Calculated properties

| Compound | Space group | Theory | Wavelength (dip in reflectance) [nm] | Reflectance (dip in reflectance) [%] |
|---|---|---|---|---|
| La3PdSn3Ge2 | No. 189 | DFT (r2SCAN) | 480 | 50 |
| Ti4FeIr5 | No. 123 | DFT (r2SCAN) | 670 | 48 |
| HoRhSi | No. 62 | DFT (r2SCAN) | 630 | 42 |
| SrNi6Sn6 | No. 71 | DFT (r2SCAN) | 530 | 47 |
| L12 MnNi3 | - | DFT (r2SCAN) | 700 | 46 |
| Ba2SrAg2 | No. 127 | DFT (r2SCAN) | 480 | 42 |
| Ca2Zr2BiSb | P4mm | r2SCAN+rVV10 | 590 | 31 |
| LaCu2Sn | No. 59 | DFT (r2SCAN) | 450 | 39 |
| Sr2PtSn3 | No. 69 | DFT (r2SCAN) | 420 | 42 |
| BaRhP | No. 198 | DFT (r2SCAN) | 750 | 39 |
| Sr3Mg7Ga4 | C2/m | DFT (r2SCAN) | 570 | 57 |
| LaPdCd2 | Cmcm | DFT (r2SCAN) | 720 | 51 |